filled skutterudite Fe4CaAs12 by PBEsol, harmonic → ratio of the lowest phonon gap's upper edge to its lower (1 if there is no gap) by PBEsol 1, zero-point energy by PBEsol 35.5 meV per atom, vibrational entropy at 298 K by PBEsol 503 J/(mol K)
Pd2CoLi (P-6m2, no. 187) by PBEsol, harmonic → ratio of the lowest phonon gap's upper edge to its lower (1 if there is no gap) by PBEsol 1, zero-point energy by PBEsol 36.9 meV per atom, vibrational entropy at 298 K by PBEsol 125.2 J/(mol K)
Ta3B2 (P4/mbm, no. 127) by PBEsol, harmonic → ratio of the lowest phonon gap's upper edge to its lower (1 if there is no gap) by PBEsol 2.11, zero-point energy by PBEsol 59.1 meV per atom, vibrational entropy at 298 K by PBEsol 109.0 J/(mol K)
Tb5YN4 (P-3m1), element: Y by PBEsol, harmonic → ratio of the lowest phonon gap's upper edge to its lower (1 if there is no gap) by PBEsol 1.24, zero-point energy by PBEsol 43.7 meV per atom, vibrational entropy at 298 K by PBEsol 287 J/(mol K), mean frequency of Y's vibrations by PBEsol 96 cm⁻¹, mean force constant of Y by PBEsol 51 N/m, root-mean-square displacement of Y along one axis at 0 K by PBEsol 0.0466 Å
2H-Au by PBEsol, harmonic → ratio of the lowest phonon gap's upper edge to its lower (1 if there is no gap) by PBEsol 1, zero-point energy by PBEsol 16.6 meV per atom, vibrational entropy at 298 K by PBEsol 48.2 J/(mol K) [experiment: Au (Fm-3m): standard entropy = 47.32 J/(mol K) (298 K)]
Y3Ni4Zn2 (Amm2), element: Zn by PBEsol, harmonic → ratio of the lowest phonon gap's upper edge to its lower (1 if there is no gap) by PBEsol 1.13, zero-point energy by PBEsol 25.8 meV per atom, vibrational entropy at 298 K by PBEsol 333.0 J/(mol K), mean frequency of Zn's vibrations by PBEsol 142 cm⁻¹, mean force constant of Zn by PBEsol 84 N/m, root-mean-square displacement of Zn along one axis at 0 K by PBEsol 0.0453 Å
Li2PbGeS4 (I-42m) by PBEsol, harmonic → ratio of the lowest phonon gap's upper edge to its lower (1 if there is no gap) by PBEsol 1.35, zero-point energy by PBEsol 40.4 meV per atom, vibrational entropy at 298 K by PBEsol 248.8 J/(mol K)
LaHfO2N (Pnma) by PBEsol, harmonic → ratio of the lowest phonon gap's upper edge to its lower (1 if there is no gap) by PBEsol 1.09, zero-point energy by PBEsol 55.6 meV per atom, vibrational entropy at 298 K by PBEsol 121.0 J/(mol K)
rock-salt NaF (Fm-3m) by PBEsol, harmonic → ratio of the lowest phonon gap's upper edge to its lower (1 if there is no gap) by PBEsol 1, zero-point energy by PBEsol 40.6 meV per atom, vibrational entropy at 298 K by PBEsol 52.0 J/(mol K) [experiment: standard entropy = 51.2 J/(mol K) (cubic, 298 K)]
Hf6CoSb2 (P-62m), element: Co by PBEsol, harmonic → ratio of the lowest phonon gap's upper edge to its lower (1 if there is no gap) by PBEsol 1, zero-point energy by PBEsol 24.1 meV per atom, vibrational entropy at 298 K by PBEsol 350.1 J/(mol K), mean frequency of Co's vibrations by PBEsol 179 cm⁻¹, mean force constant of Co by PBEsol 118 N/m, root-mean-square displacement of Co along one axis at 0 K by PBEsol 0.0424 Å
Au3LaSr (Cmcm, no. 63) by PBEsol, harmonic → ratio of the lowest phonon gap's upper edge to its lower (1 if there is no gap) by PBEsol 1, zero-point energy by PBEsol 15.3 meV per atom, vibrational entropy at 298 K by PBEsol 253.5 J/(mol K)
Co17La2 (R-3m, no. 166) by PBEsol, harmonic → ratio of the lowest phonon gap's upper edge to its lower (1 if there is no gap) by PBEsol 1, zero-point energy by PBEsol 34.2 meV per atom, vibrational entropy at 298 K by PBEsol 581 J/(mol K)
Sc16Zn7RaO32 (P-43m, no. 215) by PBEsol, harmonic → ratio of the lowest phonon gap's upper edge to its lower (1 if there is no gap) by PBEsol 1, zero-point energy by PBEsol 63.4 meV per atom, vibrational entropy at 298 K by PBEsol 1053 J/(mol K)
Zn2Fe (Cmcm, no. 63) by PBEsol, harmonic → ratio of the lowest phonon gap's upper edge to its lower (1 if there is no gap) by PBEsol 1, zero-point energy by PBEsol 31.6 meV per atom, vibrational entropy at 298 K by PBEsol 96.6 J/(mol K)
NiAs-type ScTe (P63/mmc), element: Te by PBEsol, harmonic → ratio of the lowest phonon gap's upper edge to its lower (1 if there is no gap) by PBEsol 1.12, zero-point energy by PBEsol 27.3 meV per atom, vibrational entropy at 298 K by PBEsol 73.4 J/(mol K), mean frequency of Te's vibrations by PBEsol 114 cm⁻¹, mean force constant of Te by PBEsol 116 N/m, root-mean-square displacement of Te along one axis at 0 K by PBEsol 0.0375 Å
LuNbC2 (R-3m) by PBEsol, harmonic → ratio of the lowest phonon gap's upper edge to its lower (1 if there is no gap) by PBEsol 1.48, zero-point energy by PBEsol 67.2 meV per atom, vibrational entropy at 298 K by PBEsol 75.6 J/(mol K)